Simulation summary

ordered WSe₀.₂₅Te₁.₇₅ (space group P3m1) was studied in r2SCAN+rVV10, where its cell volume equals 301.7 Å³ and its number of atoms in the cell equals 12. Within PET-OMat-S (machine-learned potential), Al₃P₂Sb (space group I4̄m2) is found to have a cell volume of 284.0 Å³ and a number of formula units Z of 2. Within r2SCAN, the La-Co-Sn compound La₂Co₂Sn (space group Cmmm) is found to have a cell volume of 237.6 Å³ and a number of formula units Z of 2. In₄Cu₄Pd₄Ti₂ZrHf (space group I4̄2m) was studied in PET-OMat-S (machine-learned potential), where its cell volume (32 atoms) equals 535.0 Å³ and its volume per atom equals 16.72 Å³. the Nb-Au compound Nb₃Au₂ (space group I4/mmm) was studied in MACE-MPA-0 (machine-learned potential), where its cell volume (Z = 2) equals 179.0 Å³. Within SevenNet-l3i5 (machine-learned potential), Mg₂SiO₄ (magnesium orthosilicate) (space group P3̄m1) is found to have a cell volume of 151.2 Å³, a number of atoms in the cell of 14 and a volume per atom of 10.80 Å³. CuCeOS (space group P4/nmm) was studied in PBEsol, where its cell volume equals 122.5 Å³ and its number of atoms in the cell equals 8. Within BEEF-vdW, Fe2Pt (space group C2/m) is found to have a cell volume (12 atoms) of 163.1 Å³ and a volume per atom of 13.59 Å³. Within PET-OMat-S (machine-learned potential), NiCr₂O₄ (nickel chromite) (space group Imma) (remark: doubtful) is found to have a cell volume (28 atoms) of 304.1 Å³ and a volume per atom of 10.86 Å³. Within r2SCAN, Sn5C (space group R-3m) is found to have a cell volume (hexagonal axes, Z = 6) of 1203 Å³ and a volume per atom of 33.41 Å³. Hf3WO8 (space group Amm2) was studied in PBEsol, where its cell volume (Z = 2) equals 252.2 Å³. Within r2SCAN, CoO2 (space group C2/m) is found to have a cell volume of 61.26 Å³ and a number of formula units Z of 2. Within r2SCAN+rVV10, the lithium thallium chloride Li₃TlCl₆ (space group R3) is found to have a cell volume (hexagonal axes, Z = 3) of 621.0 Å³. Within PET-OMat-S (machine-learned potential), La₆AsP₃Se₂ (space group C2) is found to have a cell volume (Z = 2) of 677.0 Å³. C10H10Cl2CdN6O2 (space group P-1) was studied in HSE06+D3, where its cell volume equals 337.5 Å³ and its number of formula units Z equals 1. Within PBE, the manganese niobium antimonide MnNbSb₂ (space group P3̄m1) is found to have a cell volume (4 atoms) of 85.14 Å³. Within PBEsol, at 300 K with vibrations, on the crystal relaxed again in that, spinel ZnCr2S4 (space group Fd-3m) is found to have a cell volume of 973.3 Å³, a number of atoms in the cell of 56 and a volume per atom of 17.38 Å³. Within PBE, Lu (space group P63/mmc) is found to have a cell volume of 58.33 Å³ and a number of atoms in the cell of 2. the rubidium lithium cadmium selenide RbLiCdSe₂ (space group I4̄m2) was studied in vdW-DF-C09, where its cell volume (Z = 2) equals 260.1 Å³. Within r2SCAN, ordered Mg₀.₅Cd₀.₅S (space group I4̄2d) is found to have a cell volume of 383.4 Å³, a number of atoms in the cell of 16 and a volume per atom of 23.96 Å³. Within SevenNet-l3i5 (machine-learned potential), the Ti-Mo-In compound Ti₃MoIn₂ (space group Cmmm) (remark: doubtful: it relaxed to a cell whose proportions differ from the given one's by over 8%) is found to have a cell volume (Z = 2) of 217.9 Å³ and a volume per atom of 18.16 Å³. ZnCdSeTe (space group P3m1) was studied in Stillinger-Weber (force field), where its cell volume equals 112.3 Å³ and its number of atoms in the cell equals 4. hexagonal GaTe (space group P63/mmc) was studied in PBE+D3(BJ), where its cell volume equals 239.4 Å³ and its number of formula units Z equals 4. Within PBEsol, Ga7P3N2Sb2 (space group R3m) is found to have a cell volume (hexagonal axes, 42 atoms) of 823.6 Å³.